Li3Ba2NbN4 (space group C2/c), (001) surface, ending in Li over BaN | r2SCAN meta-GGA | surface energy: 0.92 J/m2
Sr2AsBr(10-17) slab (space group R-3m, No. 166) | r2SCAN+rVV10 | surface energy: 0.52 J/m2
Ti3C2N(010) slab (space group Immm, No. 71), 10.6 Å film | DFT-LDA (remark: doubtful: it includes the strain energy of another functional's geometry) | surface energy: 1.89 J/m2
Sc4TiN4(100) slab (space group I4/m, No. 87), 7.0 Å film | HSE06 hybrid DFT (remark: doubtful: it includes the strain energy of another functional's geometry) | surface energy: 1.91 J/m2
neodymium perchlorate(10-11) slab (space group P63/m, No. 176), outermost layer O (out of 4 O), subsurface O (out of ClO), O (out of ClO), Cl (out of ClO), O, Cl (out of ClO), 3 O (out of 4 O) and O | r2SCAN meta-GGA | surface energy: 0.20 J/m2
B2 calcium oxide(310) slab | r2SCAN meta-GGA (remark: perhaps lowered by a distortion) | surface energy: 0.60 J/m2 [measured: CaO (Fm-3m): mean surface energy = 1.31 J/m² (296 K, total surface energy, heat of solution)]
TiV3C2As2(01-13) slab (space group P3m1, No. 156) | r2SCAN meta-GGA | surface energy: 1.82 J/m2
CaFeF5 (space group P21/c), (001) surface, ending in half a plane of F over F, Fe, F, F, F, 2 Ca, F, F, F, Fe, F, 2 F and F | r2SCAN+U | surface energy: 0.48 J/m2
Pd4NiIn5(110) slab (space group P4/mmm, No. 123), 9.1 Å film | r2SCAN meta-GGA | surface energy: 0.89 J/m2
ternary skutterudite Ge3Ir2Se3 (space group R-3), (10-11) surface | r2SCAN meta-GGA (remark: may be polar) | surface energy: 0.99 J/m2
Sc2Pd2Ag(100) slab (space group P4/mbm, No. 127), 14.7 Å film | PET-OMAD-S (machine-learned potential) | surface energy: 1.49 J/m2
Ca3TaN3(001) slab (space group Cmcm, No. 63), 10.2 Å film | HSE06 hybrid DFT | surface energy: 0.77 J/m2